* LiGaSe2 (space group I-42d): DFT-HSE06 formation enthalpy -1.05 eV per atom
* Ir₂OS₃ (space group Pbca, orthorhombic): r2SCAN+rVV10 formation enthalpy -0.57 eV per atom
* RhPtCuAl (space group Pmmm): SCAN (remark: doubtful: it includes the strain energy of another functional's geometry) formation enthalpy -0.74 eV per atom
* ZnNiPuO6 (space group C2/c): r2SCAN+U formation enthalpy -1.65 eV per atom
* Cu₂In₂Sb (space group C2/m, monoclinic): DFT-r2SCAN (remark: doubtful: it includes the strain energy of another functional's geometry) formation enthalpy 0.09 eV per atom
* LiPd3Ge2O6 (space group C2/m): DFT-r2SCAN formation enthalpy -1.36 eV per atom
* Cd₄ZnSe₂Te₃ (space group Imm2, orthorhombic): PET-OMat-S (machine-learned potential) formation enthalpy -0.52 eV per atom
* ZnSeO3 (space group Pbca): MACE-MPA-0 (a learned potential that was trained on PBE), at its own relaxed structure and not DFT's formation enthalpy -1.03 eV per atom; vs measured: ZnSeO3 (phase not stated): formation enthalpy -155.9 kcal/mol, or -1.352 eV/atom (298 K)
* Mg2SbAs3 (space group C2): optB86b-vdW formation enthalpy -0.29 eV per atom
* GdTaO₄ (gadolinium tantalate) (space group P2/c, monoclinic): MACE-MPA-0 (machine-learned potential) formation enthalpy -3.41 eV per atom
* Ag₆ClF₇ (space group R3, rhombohedral): DFT-r2SCAN formation enthalpy -1.12 eV per atom
* Ti₂Ge (space group P6̄2m, hexagonal): r2SCAN+SOC formation enthalpy -0.68 eV per atom
* Ta9Os15Al8 (space group F-43m): DFT-r2SCAN formation enthalpy -0.58 eV per atom
* Mg2ScBiO6 (space group R3): DFT-HSE06 formation enthalpy -2.37 eV per atom
* CsS₂O₄ (space group P2₁/c, monoclinic): DFT-r2SCAN formation enthalpy -1.50 eV per atom
* BaCuSF (barium copper sulfur fluoride) (space group P4/nmm, tetragonal): DFT-PBE formation enthalpy -2.05 eV per atom
* KUSe₄ (space group C2/m, monoclinic): r2SCAN+rVV10 formation enthalpy -1.17 eV per atom
* YZn2AlSi (space group Imm2): PET-OMat-S (machine-learned potential) formation enthalpy -0.41 eV per atom
* C₃H₁₂BN (trimethylamine borane) (space group R3m, rhombohedral): r2SCAN+rVV10 formation enthalpy -0.18 eV per atom
* Ti₄NbGa₃ (space group I4/mmm, tetragonal): DFT-r2SCAN formation enthalpy -0.46 eV per atom
* HfMoP (space group P6̄2m, hexagonal): BEEF-vdW formation enthalpy -0.96 eV per atom
* HfZrGeC (space group P6̄m2, hexagonal): DFT-r2SCAN formation enthalpy -0.90 eV per atom
* IrRhSi₂ (space group Pmn2₁, orthorhombic), m/n superlattice, m = 2, n = 2: SCAN (remark: doubtful: it includes the strain energy of another functional's geometry) formation enthalpy -0.82 eV per atom
* YScAsTe (space group R3m, rhombohedral): LAK formation enthalpy -1.41 eV per atom